compound & space group & functional & remark & result \\
\hline
SbTaBi₂Br₂ & P6̄m2 & optB88-vdW & - & unit cell volume (6 atoms) 164.2 Å³ \\
C₇H₆N₂ & P2₁ & HSE06+D3 & - & cell volume (30 atoms) 286.6 Å³; volume per atom 9.554 Å³ \\
SnZnAg₂S₃Se & Cm & LAK & - & unit cell volume 399.7 Å³; number of formula units Z 2 \\
TaNbV2C3 & R3m & DFT (PBEsol) & - & unit cell volume (hexagonal axes, Z = 3) 228.3 Å³ \\
AgPdHfSi₂ & I4̄m2 & LAK & - & unit cell volume 166.6 Å³; number of atoms in the cell 10 \\
Ti₂GeN & R3̄m & rVV10 & - & unit cell volume (hexagonal axes, Z = 3) 161.4 Å³ \\
vacancy-ordered double perovskite SnCs₂Cl₆ & - & SevenNet-0 (machine-learned potential) & - & unit cell volume 1251 Å³; number of formula units Z 4 \\
MoHfSb₄ & Cm & HSE06 hybrid DFT & - & cell volume 271.9 Å³; number of atoms in the cell 12; volume per atom 22.66 Å³ \\
Al₂InScO₆ & R3 & MACE-MPA-0 (machine-learned potential) & - & unit cell volume (hexagonal axes) 309.0 Å³; number of atoms in the cell 30 \\
GaIn₂P₂Sb & P3m1 & DFT (PBEsol) & - & unit cell volume 158.5 Å³; number of formula units Z 1; volume per atom 26.42 Å³ \\
La2O3 & R-3 & AM05 & - & volume of the conventional unit cell (hexagonal axes, Z = 6) 560.5 Å³ \\
MoTa₂Se₄Te₂ & P3m1 & r2SCAN+rVV10 & - & unit-cell volume 216.6 Å³; number of atoms in the cell 9 \\
NiYb & Pm3̄m & r2SCAN+rVV10 & - & volume of the unit cell (2 atoms) 35.78 Å³ \\
Sr3MgHfO6 & R-3c & r2SCAN meta-GGA & - & unit cell volume (hexagonal axes, Z = 6) 953.7 Å³ \\
Ni₂O₂F & C2/m & r2SCAN meta-GGA & - & volume of the unit cell (Z = 4) 208.4 Å³; volume per atom 10.42 Å³ \\
ordered NbAs₀.₅P₀.₅ & Pc & r2SCAN meta-GGA & - & unit cell volume (8 atoms) 134.2 Å³; volume per atom 16.77 Å³ \\
Ti₃Si & Cmcm & DFT-LDA & - & unit-cell volume 233.6 Å³; number of atoms in the cell 16 \\
Sn₂Cu₃Ag₂Pd & Pm & DFT (PBE) & - & volume of the unit cell (Z = 1) 132.2 Å³; volume per atom 16.53 Å³ \\
Sn₄Pd₃ & C2/m & HSE06 hybrid DFT & - & volume of the conventional unit cell 285.9 Å³; number of atoms in the cell 14 \\
KTaF6 & Fm-3m & r2SCAN0 & - & volume of the conventional unit cell 745.9 Å³; number of atoms in the cell 32 \\
Tl₂PdNa & P4/mmm & r2SCAN meta-GGA & - & unit cell volume (Z = 1) 91.92 Å³; volume per atom 22.98 Å³ \\
PbP & C2/m & optB88-vdW & - & unit cell volume 634.8 Å³; number of formula units Z 12 \\
CsBiW2O8 & P-3 & r2SCAN meta-GGA & - & unit-cell volume (12 atoms) 264.1 Å³ \\
HgO & I4/m & PET-OMAD-S (machine-learned potential) & doubtful: it relaxed to a cell whose proportions differ from the given one's by over 8% & cell volume V 316.2 Å³; number of atoms in the cell 16; volume per atom 19.76 Å³ \\
SrO₂ & I4/mmm & r2SCAN+rVV10 & - & unit-cell volume 82.26 Å³; number of atoms in the cell 6 \\
WZrSi & P6̄2m & r2SCAN meta-GGA & - & cell volume (9 atoms) 150.8 Å³ \\
Ba3N2 & R-3c & r2SCAN+rVV10 & - & cell volume V (hexagonal axes) 778.8 Å³; number of formula units Z 6 \\
AlGa₂B₃Sb₆ & P3m1 & PBE+D3(BJ) & - & volume of the unit cell (Z = 1) 246.6 Å³ \\
NbInBa₂O₆ & P4/mmm & SevenNet-l3i5 (machine-learned potential) & - & cell volume V (Z = 1) 150.3 Å³; volume per atom 15.03 Å³ \\
Ni₂Cr & I4/mmm & DFT (PBEsol) & - & unit cell volume 63.18 Å³; number of atoms in the cell 6; volume per atom 10.53 Å³ \\
Ru2Ga2Ge & P-3m1 & HSE06 hybrid DFT & - & unit cell volume 76.79 Å³; number of formula units Z 1; volume per atom 15.36 Å³ \\
Zn2SnGeSb4 & I-4 & DFT (PBEsol) & - & unit-cell volume (16 atoms) 472.6 Å³ \\